1. Mg3Ag4Ga2 [C2/m]: DFT (r2SCAN) energy above the convex hull 30 meV per atom, atomisation energy per atom 2.60 eV/atom, electronic DOS g(EF) 0.27 per eV per atom, Sommerfeld parameter γ from the bare DOS at EF 5.67 mJ/(mol K²), calculated density 6.59 g/cc
2. orthorhombic TiRhZn [No. 63]: DFT (r2SCAN) energy above the convex hull 42 meV per atom, atomisation energy per atom 4.49 eV/atom, electronic DOS g(EF) 0.50 per eV per atom, Sommerfeld parameter γ from the bare DOS at EF 3.51 mJ/(mol K²), calculated density 8.06 g/cc
3. tetragonal ScZrRuGa [No. 99]: DFT (r2SCAN) energy above the convex hull 49 meV per atom, atomisation energy per atom 5.38 eV/atom, electronic DOS g(EF) 0.32 per eV per atom, Sommerfeld parameter γ from the bare DOS at EF 3.00 mJ/(mol K²), calculated density 7.16 g/cc
4. tetragonal La5Sn2Sb [No. 140]: DFT (r2SCAN) energy above the convex hull 40 meV per atom, atomisation energy per atom 4.50 eV/atom, electronic DOS g(EF) 0.68 per eV per atom, Sommerfeld parameter γ from the bare DOS at EF 12.80 mJ/(mol K²), calculated density 6.53 g/cc, ΔHf (incl. SOC) -0.917 eV/atom
5. rhombohedral Nb5Al2C3 [No. 166]: DFT (r2SCAN) energy above the convex hull 1 meV per atom, atomisation energy per atom 6.84 eV/atom, electronic DOS g(EF) 0.29 per eV per atom, Sommerfeld parameter γ from the bare DOS at EF 6.9 mJ/(mol K²), calculated density 6.63 g/cc
6. cubic RhPdSi [No. 216]: DFT (r2SCAN) energy above the convex hull 0.0 meV per atom, atomisation energy per atom 5.49 eV/atom, electronic DOS g(EF) 0.39 per eV per atom, Sommerfeld parameter γ from the bare DOS at EF 2.76 mJ/(mol K²), calculated density 8.92 g/cc
7. hexagonal HoIr3B2 [No. 191]: DFT (r2SCAN) (remark: 4f levels left out) energy above the convex hull 3 meV per atom, electronic DOS g(EF) 0.28 per eV per atom, Sommerfeld parameter γ from the bare DOS at EF 3.90 mJ/(mol K²), calculated density 15.91 g/cc, ΔHf (incl. SOC) -0.752 eV/atom
8. Mg5Hf [P4/mmm]: DFT (r2SCAN) energy above the convex hull 52 meV per atom, atomisation energy per atom 2.44 eV/atom, electronic DOS g(EF) 0.41 per eV per atom, Sommerfeld parameter γ from the bare DOS at EF 5.76 mJ/(mol K²), calculated density 3.77 g/cc, ΔHf (incl. SOC) 0.050 eV/atom
9. cubic NaYPd6O8 [No. 200]: DFT (r2SCAN) energy above the convex hull 0.0 meV per atom, atomisation energy per atom 4.55 eV/atom, electronic DOS g(EF) 0.14 per eV per atom, Sommerfeld parameter γ from the bare DOS at EF 5.4 mJ/(mol K²), calculated density 7.66 g/cc
10. orthorhombic Pd5Sn2 [No. 72]: DFT (r2SCAN) energy above the convex hull 16 meV per atom, atomisation energy per atom 4.36 eV/atom, electronic DOS g(EF) 0.41 per eV per atom, Sommerfeld parameter γ from the bare DOS at EF 6.79 mJ/(mol K²), calculated density 10.88 g/cc, ΔHf (incl. SOC) -0.489 eV/atom
11. orthorhombic Ba6Ga5 [No. 71]: DFT (r2SCAN) energy above the convex hull 112 meV per atom, atomisation energy per atom 2.74 eV/atom, electronic DOS g(EF) 0.39 per eV per atom, Sommerfeld parameter γ from the bare DOS at EF 10.1 mJ/(mol K²), calculated density 4.75 g/cc
12. orthorhombic ScNiSn2 [No. 63]: DFT (r2SCAN) energy above the convex hull 173 meV per atom, atomisation energy per atom 4.11 eV/atom, electronic DOS g(EF) 0.42 per eV per atom, Sommerfeld parameter γ from the bare DOS at EF 3.92 mJ/(mol K²), calculated density 6.84 g/cc, ΔHf (incl. SOC) -0.312 eV/atom
13. CrB-type ZrPd: DFT (r2SCAN) energy above the convex hull 0.0 meV per atom, atomisation energy per atom 5.58 eV/atom, electronic DOS g(EF) 0.51 per eV per atom, Sommerfeld parameter γ from the bare DOS at EF 2.40 mJ/(mol K²), calculated density 8.63 g/cc
14. monoclinic KLuAgTe3 [No. 11]: r2SCAN+rVV10 energy above the convex hull 55 meV per atom, atomisation energy per atom 3.71 eV/atom, electronic DOS g(EF) 0.35 per eV per atom, Sommerfeld parameter γ from the bare DOS at EF 4.92 mJ/(mol K²), calculated density 6.05 g/cc, ΔHf (incl. SOC) -1.017 eV/atom
15. tetragonal BaMg4Zn9 [No. 140]: DFT (r2SCAN) energy above the convex hull 0.0 meV per atom, atomisation energy per atom 1.78 eV/atom, electronic DOS g(EF) 0.21 per eV per atom, Sommerfeld parameter γ from the bare DOS at EF 7.0 mJ/(mol K²), calculated density 5.32 g/cc
16. tetragonal RuIr5Ga4 [No. 123]: DFT (r2SCAN) energy above the convex hull 88 meV per atom, atomisation energy per atom 5.62 eV/atom, electronic DOS g(EF) 0.46 per eV per atom, Sommerfeld parameter γ from the bare DOS at EF 10.8 mJ/(mol K²), calculated density 16 g/cc, ΔHf (incl. SOC) -0.276 eV/atom